| Compound | Space group | System | Method | Surface formation energy [J/m²] |
|---|---|---|---|---|
| (102)-oriented MoNiB$_2$ surface | #62 | ISPIN = 1 | DFT (r2SCAN) | 2.95 |
| (101)-oriented melilite-type Ca$_2$ZnSi$_2$O$_7$ surface | - | terminated by O (out of 3 O), with Ca, 2 O (out of 3 O) and Si beneath | DFT (r2SCAN) | 0.90 |
| LiSrAl2N3 | P63/mmc | (10-10) surface | DFT (r2SCAN) | 0.71 |
| (001)-oriented MgZn$_2$ surface | #15 | 9.7 Å thick film | DFT (r2SCAN) | 0.52 |